DFT results

yttrium gallium nitride (YGa2N3) (P-3m1)
functional: PBE
unit cell volume (Z = 1): 68.52 Å³

TaWGeSi3 (Amm2)
functional: r²SCAN
unit cell volume: 172.8 Å³
number of formula units Z: 2

Fe-Co-Pd compound Fe2CoPd2 (I4mm)
functional: EAM (force field)
volume of the conventional unit cell: 127.1 Å³
number of atoms in the cell: 10

Li-Mn-Pt-Sn compound Li3Mn5Pt4Sn4 (P-43m)
functional: r²SCAN
unit cell volume: 257.9 Å³
number of atoms in the cell: 16